Task: estimate the MS2 result for GaWP (C2) (remark: doubtful: it includes the strain energy of another functional's geometry).
Answer: formation energy -0.02 eV per atom

Q: What does r²SCAN, against HSE06's band edges give for an interstitial Cl atom in Bi2O2S (bismuth oxysulphide) (Pnnm)?
A: The defect's deepest level, from the nearer band edge is 0.29 eV.

Q: What does DFT (r2SCAN) give for ZnIr9V2 (P4/mmm)?
A: The bulk modulus is 323 GPa.

Q: What does DFT (r2SCAN) give for Ni3TaTi (C2/m)?
A: The magnetic moment is 0.00 μB per atom.

Task: estimate the DFT (r2SCAN) result for AlMgLiF6 (P312).
Answer: formation energy -3.71 eV per atom

Task: estimate the r²SCAN+D3(BJ) result for TiZrTe4 (C2/m) (1 GPa).
Answer: lowest optical phonon at the zone centre (negative if imaginary) 64.59 cm⁻¹

Task: estimate the r²SCAN+rVV10 result for PdK2Se2 (Immm).
Answer: highest phonon frequency 248 cm-1, highest longitudinal phonon frequency at gamma 248 cm-1, mean phonon frequency 130 cm-1, Debye temperature of the mean phonon frequency 250 K, widest phonon gap 19 cm-1 and zero point energy 24.2 meV/atom

Task: estimate the DFT-PBEsol result for Zn3Cd2MgSe6 (Pmm2).
Answer: transverse speed of sound in a polycrystal 1.994 km/s and elastic Debye temperature 228.6 K

Task: estimate the DFT (r2SCAN) result for Pt2La2GeAs (P-6m2).
Answer: mean Bader basin volume (La) 21.2 Å³, mean Bader basin volume (Pt) 25.6 Å³, mean Bader basin volume (Ge) 21.0 Å³ and mean Bader basin volume (As) 22.1 Å³

Q: What does DFT (r2SCAN) give for GaZn3NdBaO7 (P63mc)?
A: The electron density of states mass is 0.33 m_e, the effective density of conduction states at 300 K is 4.8e+18 per cm³, the distance to the next conduction band is 1.66 eV, the hole mass is 3.1 m_e, the hole density of states mass is 8.4 m_e and the effective density of valence states at 300 K is 6.1e+20 per cm³.

Q: What does r²SCAN+D3(BJ) give for ZrHf2SeTe5 (P3m1) (8 GPa)?
A: The volume is 25.1 Å³ per atom.

Task: estimate the r²SCAN + SOC result for hole carriers in cubic perovskite cesium strontium trifluoride.
Answer: Seebeck coefficient at 300 K (doping 1e+18 per cm³) 842 μV/K, Seebeck coefficient at 300 K (doping 1e+19 per cm³) 643 μV/K, Seebeck coefficient at 300 K (doping 1e+20 per cm³) 446 μV/K and Seebeck coefficient at 300 K (doping 1e+21 per cm³) 252 μV/K